DFT results

According to r2SCAN+rVV10, ScLaAs [I4/mmm, tetragonal] has a volume of the conventional unit cell of 298.6 Å³ and a number of atoms in the cell of 12.
At the r2SCAN+D3(BJ) level, RhAg2O2F [P-3m1, trigonal] shows a volume of the conventional unit cell (6 atoms) of 74.27 Å³ and a volume per atom of 12.38 Å³.
According to PBEsol, zinc-blende BeSe [F-43m, cubic] has a volume of the conventional unit cell (Z = 4) of 135.8 Å³.
At the r2SCAN+rVV10 level, TlHgFCl2 [P21/m] shows a volume of the conventional unit cell (10 atoms) of 245.6 Å³ and a volume per atom of 24.56 Å³.
At the PBEsol level, Pd2Ni2Fe7Mn3 [P4mm, tetragonal] (remark: doubtful: the cells may be in different spin or electronic states, so their differences needn't come from the stated change) shows a volume of the conventional unit cell (Z = 1) of 158.1 Å³.
At the r2SCAN level, Mo3Ni2O8 [P6_3mc, hexagonal] shows a volume of the conventional unit cell (26 atoms) of 281.3 Å³.
At the PET-MAD-S 1.6 (machine-learned potential) level, Ga2Tl2SeTe3 [Fmm2, orthorhombic] shows a volume of the conventional unit cell of 978.3 Å³ and a number of formula units Z of 4.
According to HSE06, Ba6InGaO10 [I-42m] has a volume of the conventional unit cell of 637.1 Å³, a number of atoms in the cell of 36 and a volume per atom of 17.70 Å³.
At the SevenNet-0 (machine-learned potential) level, Ni7VGe2 [I4/mmm, tetragonal] shows a volume of the conventional unit cell of 254.7 Å³, a number of formula units Z of 2 and a volume per atom of 12.74 Å³.
According to HSE06, Ir4In3Sn3 [P2/m] has a volume of the conventional unit cell of 192.8 Å³, a number of formula units Z of 1 and a volume per atom of 19.28 Å³.
According to PBEsol, Al4P3As [I-42m, tetragonal] has a volume of the conventional unit cell of 336.7 Å³ and a number of formula units Z of 2.
According to r2SCAN+rVV10, TlInSiF6 [Fm-3m] has a volume of the conventional unit cell (288 atoms) of 4640 Å³.
At the r2SCAN+rVV10 level, Ag3IBr2 [Imm2, orthorhombic] shows a volume of the conventional unit cell (Z = 2) of 373.8 Å³ and a volume per atom of 31.15 Å³.
According to r2SCAN, CoMnGeSi [P2_1, monoclinic] has a volume of the conventional unit cell of 96.48 Å³ and a number of atoms in the cell of 8.
At the PET-OMAD-S (machine-learned potential) level, Pd2MgCa2 [Immm, orthorhombic] shows a volume of the conventional unit cell of 220.4 Å³ and a number of atoms in the cell of 10.
According to PBE, TiSiC2 [P3m1] has a volume of the conventional unit cell (Z = 2) of 94.99 Å³ and a volume per atom of 11.87 Å³.
At the PBE level, Ru2Co3Zn5 [P-6m2] shows a volume of the conventional unit cell (Z = 1) of 132.0 Å³.
At the r2SCAN level, V2Nb2C3N [R-3m, rhombohedral] shows a volume of the conventional unit cell (hexagonal axes, Z = 3) of 240.1 Å³.
According to PBEsol, Ta2ScLaO8 [Cm, monoclinic] has a volume of the conventional unit cell of 318.8 Å³ and a number of formula units Z of 2.
At the GAM level, ZnRu2Y3 [P4/mmm, tetragonal] shows a volume of the conventional unit cell of 128.3 Å³, a number of formula units Z of 1 and a volume per atom of 21.39 Å³.
According to PBE, Mo3W [P2/m, monoclinic] has a volume of the conventional unit cell (4 atoms) of 63.33 Å³.
At the SOGGA level, Al3BNP3 [Cm, monoclinic] shows a volume of the conventional unit cell of 245.7 Å³ and a number of atoms in the cell of 16.
At the r2SCAN+rVV10 level, C30H30CoF6N6O2 [P-1] shows a volume of the conventional unit cell of 714.8 Å³ and a number of formula units Z of 1.
According to r2SCAN+rVV10, ZnGaAsTe [R3m] has a volume of the conventional unit cell (hexagonal axes, Z = 3) of 302.3 Å³ and a volume per atom of 25.19 Å³.